Formula & Space group & Functional & Net magnetic moment [μB per atom] \\
\hline
Co7As4 & Amm2 & DFT-r2SCAN & 0.0 \\